With r2SCAN, we obtain for ScAgIn (P63/mmc) a modulus of rigidity of 41.1 GPa, an elastic modulus (E) of 106 GPa, a Poisson's ratio σ of 0.29, a mass per unit volume of 7.16 g/cm³, a bulk modulus of 79.4 GPa and a universal anisotropy index A^U of 0.27. With r²SCAN+rVV10, we obtain for K2NaH2IO6·4H2O (P-1) a C45 of -0.8 GPa, a C46 of 0.5 GPa and a C56 of 0.6 GPa. Calculations on B2CPu (R-3m) with r2SCAN yield a per-atom electron population of the occupied Pu(6d) states of 2.0, a DOS-weighted average of E − E_F over occupied Pu 6d states of -4.47 eV, a per-atom electron population of the occupied Pu(5f) states of 5.2, a DOS-weighted average of E − E_F over occupied Pu 5f states of -1.13 eV, a per-atom electron population of the occupied B(2p) states of 2.3 and a DOS-weighted average of E − E_F over occupied B 2p states of -4.54 eV. Calculations on Co2Fe3O24P6Sn (P1) with r²SCAN+U yield a per-atom electron population of the occupied Co(3d) states of 7.0, a DOS-weighted average of E − E_F over occupied Co 3d states of -3.25 eV, a per-atom electron population of the occupied Fe(3d) states of 5.6, a DOS-weighted average of E − E_F over occupied Fe 3d states of -5.63 eV, a per-atom electron population of the occupied Sn(5s) states of 0.6 and a DOS-weighted average of E − E_F over occupied Sn 5s states of -8.60 eV. With r²SCAN with HSE06 band edges, we obtain for the N_O defect in GeMg2O4 (Pnma) (growth environment most conducive to this defect, lattice site 4c (0.41, 0.25, 0.29)) an E_f(q = +1, E_F = E_VBM) of 2.34 eV, an E_f(q = 0, E_F = E_VBM) of 3.44 eV and an E_f(q = -1, E_F = E_VBM) of 6.21 eV. Calculations on Co3Ti2Zr3 (Cmcm) with r2SCAN yield a mean-field critical temperature of 235 K, a Weiss temperature of 229 K and a magnon bandwidth of 224 meV. With r²SCAN+U+rVV10, we obtain for O3-NiO2 an electron effective mass m* of 1.10 m_0. Calculations on an Er3Si5 contact on Si(111), with segregated Ge with r²SCAN with HSE06 band edges (remark: this method failed its lab check; 4f levels left out) yield an electron Schottky barrier of 0.16 eV and a hole Schottky barrier of 0.96 eV.